Hf₂BiCsO₆ (space group Pmm2) was studied in r2SCAN, where its density ρ equals 9.01 g/cm^3, its energy above the lowest-energy combination of other phases equals 56 meV/atom and its crystal binding energy relative to isolated atoms equals 6.08 eV/atom.

Ca₃Si₂B₁₄ (space group I4/mmm) (spin-paired calculation) was studied in r2SCAN, where its density ρ equals 2.67 g/cm^3, its crystal binding energy relative to isolated atoms equals 5.73 eV/atom and its total DOS at the Fermi energy equals 0.09 per eV per atom.

PdLaH₄ (space group Cmcm) was studied in PBEsol, where its density ρ equals 6.73 g/cm^3 and its total DOS at the Fermi energy equals 0.15 per eV per atom.

Within r2SCAN, Ni₂Sr₁₅Ba₃ (space group R3m) is found to have a density ρ of 2.91 g/cm^3 and a crystal binding energy relative to isolated atoms of 2.09 eV/atom.

Within r2SCAN, Ca2LaTl (space group P4/mmm) is found to have a density ρ of 5.31 g/cm^3, an energy above the lowest-energy combination of other phases of 82 meV/atom, a crystal binding energy relative to isolated atoms of 2.81 eV/atom and a total DOS at the Fermi energy of 0.43 per eV per atom.

BaCd2Bi2 (space group I4/mmm) was studied in r2SCAN+rVV10, where its density ρ equals 8.08 g/cm^3, its energy above the lowest-energy combination of other phases equals 17 meV/atom, its crystal binding energy relative to isolated atoms equals 2.51 eV/atom and its total DOS at the Fermi energy equals 0.077 per eV per atom.

SBr2 (space group Aea2) was studied in r2SCAN+rVV10, where its density ρ equals 3.36 g/cm^3, its energy above the lowest-energy combination of other phases equals 140 meV/atom and its crystal binding energy relative to isolated atoms equals 1.92 eV/atom.

Rh₆LiSi₄ (space group P-6m2) was studied in r2SCAN, where its density ρ equals 7.96 g/cm^3, its energy above the lowest-energy combination of other phases equals 56 meV/atom, its crystal binding energy relative to isolated atoms equals 5.62 eV/atom and its total DOS at the Fermi energy equals 0.38 per eV per atom.

VZrC₂ (space group P4/mmm) was studied in PBEsol, where its density ρ equals 6.374 g/cm^3, its nearest-neighbor distance averaged over all atoms equals 2.189 angstrom, its cell parameter a equals 3.145 angstrom, its c equals 4.378 angstrom and its ⟨d⟩ from the Zr site to its 6 NNs equals 2.212 angstrom.

Within r2SCAN, Rb2CaHf11N16 (space group P2/m) is found to have a density ρ of 9.52 g/cm^3, an energy above the lowest-energy combination of other phases of 96 meV/atom and a crystal binding energy relative to isolated atoms of 6.66 eV/atom.

Within r2SCAN, Ga2HfSe4 (space group P3m1) is found to have a density ρ of 5.71 g/cm^3, an energy above the lowest-energy combination of other phases of 2 meV/atom and a crystal binding energy relative to isolated atoms of 4.22 eV/atom.

Within r2SCAN+rVV10, SrB₆O₁₀ (space group Cm) is found to have a density ρ of 2.12 g/cm^3, an energy above the lowest-energy combination of other phases of 116 meV/atom and a crystal binding energy relative to isolated atoms of 6.69 eV/atom.

Within vdW-DF-cx, AgNbCl6 (space group P312) is found to have a density ρ of 3.59 g/cm^3.

CdKAs (space group P4/nmm) was studied in PBE, where its density ρ equals 4.41 g/cm^3, its energy above the lowest-energy combination of other phases equals -84 meV/atom and its crystal binding energy relative to isolated atoms equals 1.96 eV/atom.

CrBaAsF (space group P4/nmm) was studied in r2SCAN, where its density ρ equals 5.41 g/cm^3, its energy above the lowest-energy combination of other phases equals -17 meV/atom, its crystal binding energy relative to isolated atoms equals 4.36 eV/atom and its total DOS at the Fermi energy equals 0.33 per eV per atom.

Bi₃Pd₂Ni₂Sb (space group Pmm2) was studied in r2SCAN, where its density ρ equals 10.94 g/cm^3, its energy above the lowest-energy combination of other phases equals 45 meV/atom, its crystal binding energy relative to isolated atoms equals 3.54 eV/atom and its total DOS at the Fermi energy equals 0.47 per eV per atom.

WTl₆O₁₂ (space group R-3) was studied in r2SCAN, where its density ρ equals 10.28 g/cm^3, its energy above the lowest-energy combination of other phases equals -3 meV/atom and its crystal binding energy relative to isolated atoms equals 3.98 eV/atom.

Within r2SCAN+rVV10, Mo₃NaTe₃ (space group P6₃/m) is found to have a density ρ of 6.76 g/cm^3, an energy above the lowest-energy combination of other phases of -62 meV/atom and a crystal binding energy relative to isolated atoms of 4.29 eV/atom.

As measured, CuSe (P63/mmc) has a cohesive energy of 3.12 eV per atom (heats of formation). As measured, CuSe (klockmannite (α), P63/mmc) has a density of 5.99 g/cm³. Within r2SCAN, CuSe (space group F-43m) is found to have a density ρ of 5.88 g/cm^3, a crystal binding energy relative to isolated atoms of 3.40 eV/atom and a total DOS at the Fermi energy of 0.81 per eV per atom.

Within r2SCAN, Li4Cu2SbAs (space group I-42d) is found to have a density ρ of 5.08 g/cm^3, an energy above the lowest-energy combination of other phases of 44 meV/atom and a crystal binding energy relative to isolated atoms of 2.95 eV/atom.

Experimentally, Mn2F5 (phase not stated) has a density of 3.93 g/cm³ (powder, X-ray density from the cell, X-ray diffraction). Within r2SCAN+U, Mn2F5 (space group C2/c) is found to have a density ρ of 3.73 g/cm^3 and an energy above the lowest-energy combination of other phases of 31 meV/atom.

Within r2SCAN, CaLiSb (space group Pnma) is found to have a density ρ of 3.80 g/cm^3, an energy above the lowest-energy combination of other phases of -85 meV/atom and a crystal binding energy relative to isolated atoms of 3.18 eV/atom.

Rb₂Te₂ (space group Immm) was studied in r2SCAN+rVV10, where its density ρ equals 3.66 g/cm^3, its energy above the lowest-energy combination of other phases equals 66 meV/atom and its crystal binding energy relative to isolated atoms equals 2.63 eV/atom.

Within r2SCAN+U, CoZnF₅ (space group C2/c) is found to have a density ρ of 4.29 g/cm^3 and an energy above the lowest-energy combination of other phases of 33 meV/atom.